With LDA, we obtain for ZrPt<sub>2</sub>Si<sub>2</sub> [I4/mmm] a cell volume (Z = 2) of 155.1 Å³ and a volume per atom of 15.51 Å³.
Calculations on Ti<sub>3</sub>Mo [Imma] with PBEsol yield a conventional cell volume of 254.7 Å³ and a number of atoms in the cell of 16.
Calculations on InSbF<sub>6</sub> [R-3] with r2SCAN+rVV10 yield a cell volume V (hexagonal axes) of 364.8 Å³ and a number of atoms in the cell of 24.
Calculations on BiInSe<sub>2</sub> [R3m] with SevenNet-l3i5 (machine-learned potential) yield a volume of the unit cell (hexagonal axes, Z = 3) of 373.2 Å³.
Calculations on RbAgIn [P2<sub>1</sub>/m] with r2SCAN yield a volume of the conventional unit cell (6 atoms) of 209.0 Å³.
Calculations on SrVO<sub>3</sub> [P-3m1] with r2SCAN yield a unit cell volume of 408.4 Å³ and a number of formula units Z of 7.
Calculations on Cd<sub>3</sub>MgS<sub>4</sub> [Amm2] with PBEsol yield a cell volume of 386.4 Å³, a number of formula units Z of 2 and a volume per atom of 24.15 Å³.
Calculations on IrAg₂Cl₆ [R3̄] with optB86b-vdW yield a unit cell volume (hexagonal axes) of 600.0 Å³, a number of formula units Z of 3 and a volume per atom of 22.22 Å³.
Calculations on Cs<sub>2</sub>GeBrCl<sub>3</sub> [Imm2] with r2SCAN+rVV10 yield a volume of the unit cell (14 atoms) of 492.5 Å³.
With r2SCAN, we obtain for MgTa<sub>2</sub>O<sub>6</sub> [Pbcn] a cell volume V (Z = 4) of 408.2 Å³.
Calculations on Ba<sub>2</sub>Sr<sub>2</sub>P<sub>2</sub>O [I4/mmm] with vdW-DF2 yield a conventional cell volume of 427.5 Å³ and a number of formula units Z of 2.
Calculations on Fe<sub>9</sub>Al<sub>2</sub>B<sub>9</sub> [Cmcm] with r2SCAN yield a unit cell volume (Z = 4) of 685.6 Å³ and a volume per atom of 8.570 Å³.